DFT results

Q: What does r²SCAN+rVV10 give for YSbSe3 in P21/m (temperature: 600 K)?
A: The frequency below which heat is carried in 100 nm grains (50%) is 41 cm-1 and the frequency below which heat is carried in 100 nm grains (90%) is 103 cm-1.

Q: What does r2SCAN meta-GGA give for La2Zn2SbAsO2 in P4mm (temperature: 600 K)?
A: The frequency below which heat is carried in 100 nm grains (50%) is 63 cm-1 and the frequency below which heat is carried in 100 nm grains (90%) is 338 cm-1.

Q: What does r2SCAN meta-GGA give for Cu3TaTe2S2 in Cmm2 (temperature: 600 K)?
A: The frequency below which heat is carried in 100 nm grains (50%) is 41 cm-1 and the frequency below which heat is carried in 100 nm grains (90%) is 64 cm-1.

Task: estimate the r2SCAN meta-GGA result for CsGdP4O12 in P21/c (temperature: 600 K).
Answer: frequency below which heat is carried in 100 nm grains (50%) 56 cm-1 and frequency below which heat is carried in 100 nm grains (90%) 784 cm-1

Q: What does r2SCAN meta-GGA give for Ce3MgAlS7 in P63 (at 300 K)?
A: The frequency below which heat is carried in 100 nm grains (50%) is 47 cm-1 and the frequency below which heat is carried in 100 nm grains (90%) is 166 cm-1.

Task: estimate the r²SCAN+rVV10 result for Gd2GeI2 in P-3m1 (temperature: 300 K).
Answer: frequency below which heat is carried in 100 nm grains (50%) 53 cm-1 and frequency below which heat is carried in 100 nm grains (90%) 116 cm-1

Task: estimate the r2SCAN meta-GGA result for Mg2ZnO3 in Cc (temperature: 600 K).
Answer: frequency below which heat is carried in 100 nm grains (50%) 101 cm-1 and frequency below which heat is carried in 100 nm grains (90%) 280 cm-1

Task: estimate the r2SCAN meta-GGA result for double perovskite Sr2TmRuO6 (temperature: 300 K).
Answer: frequency below which heat is carried in 100 nm grains (50%) 72 cm-1 and frequency below which heat is carried in 100 nm grains (90%) 204 cm-1

Task: estimate the r²SCAN+rVV10 result for Fr2Ag2ZrSe4 in C222 (temperature: 300 K).
Answer: frequency below which heat is carried in 100 nm grains (50%) 29 cm-1 and frequency below which heat is carried in 100 nm grains (90%) 84 cm-1

Task: estimate the r2SCAN meta-GGA result for Al4GeS7 in Pmn21 (at 300 K).
Answer: frequency below which heat is carried in 100 nm grains (50%) 146 cm-1 and frequency below which heat is carried in 100 nm grains (90%) 363 cm-1

Q: What does r2SCAN meta-GGA give for SrGaPO in P63mc (at 300 K)?
A: The frequency below which heat is carried in 100 nm grains (50%) is 96 cm-1 and the frequency below which heat is carried in 100 nm grains (90%) is 172 cm-1.

Task: estimate the r2SCAN meta-GGA result for CuAlTeSe in I212121 (temperature: 300 K).
Answer: frequency below which heat is carried in 100 nm grains (50%) 43 cm-1 and frequency below which heat is carried in 100 nm grains (90%) 93 cm-1